Computed values

Compound; Symmetry; Functional; Result
Fe6Ge2N; P4/mmm, no. 123; r2SCAN; "mean Bader basin volume (Fe) 10.8 Å³; mean Bader basin volume (Ge) 16.1 Å³; mean Bader basin volume (N) 8.7 Å³"
MgAg14Al; Amm2, no. 38; r2SCAN; "mean Bader basin volume (Mg) 6.0 Å³; mean Bader basin volume (Ag) 18.2 Å³; mean Bader basin volume (Al) 14.5 Å³"
gadolinium orthoferrite perovskite; -; r2SCAN+U; "mean Bader basin volume (Gd) 13.9 Å³; mean Bader basin volume (Fe) 7.3 Å³; mean Bader basin volume (O) 12.1 Å³"
CaAu2Ge; Cmcm, no. 63; r2SCAN; "mean Bader basin volume (Ca) 13.3 Å³; mean Bader basin volume (Au) 24.9 Å³; mean Bader basin volume (Ge) 17.6 Å³"